Calculated properties

Sr2CuInO3S in P4/nmm | r2SCAN+D3(BJ)-ATM | mh* (harmonic average over directions) 1.154 m₀
Fr2Cs3NaH6 in Cm | r2SCAN | mh* (harmonic average over directions) 1.081 m₀
MoTa2O8 in Cmm2, orthorhombic | PBEsol | mh* (harmonic average over directions) 2.395 m₀
C8H18N2S4 in C2/m, monoclinic | mBEEF | mh* (harmonic average over directions) 2.908 m₀
Sn3ZnO4 in Pm | PBEsol | mh* (harmonic average over directions) 1.463 m₀
PtZrO4 in I41md, tetragonal | MS-B86bl | mh* (harmonic average over directions) 1.623 m₀
RhBiBr6 in C2, monoclinic, 2D slab, N = 2 layers | rVV10 (remark: doubtful) | mh* (harmonic average over directions) 3.497 m₀
C2H8N6NiS2 in P21/c, monoclinic, at a pressure of 2 GPa | r2SCAN+rVV10 (remark: doubtful) | mh* (harmonic average over directions) 4.185 m₀
BiTe2 in C2/m, sheet, 3 layers | rVV10 | mh* (harmonic average over directions) 0.143 m₀
InSbTe2 in C2/m | MS2 (remark: doubtful) | mh* (harmonic average over directions) 0.400 m₀
HoOH in F-43m, cubic | r2SCAN | mh* (harmonic average over directions) 1.788 m₀ | G_VRH 79.11 GPa | Hill-averaged Young's modulus 198.9 GPa | single-crystal elastic constant C11 250.1 GPa | single-crystal elastic constant C12 79.76 GPa | single-crystal elastic constant C44 75.29 GPa
calcium thioaluminate (CaAl2S4) in I422, tetragonal | mTASK | mh* (harmonic average over directions) 1.226 m₀